First-principles data

| Compound | Symmetry | Functional | Result |
|---|---|---|---|
| V<sub>4</sub>Ru<sub>4</sub>Rh<sub>5</sub> | I4/m, No. 87 | r2SCAN | unit cell volume (26 atoms) 350.7 Å³; volume per atom 13.49 Å³ |
| Se<sub>2</sub>I<sub>2</sub>BrCl | P1, No. 1 | HSE06+D3(BJ) | unit cell volume 208.0 Å³; number of formula units Z 1 |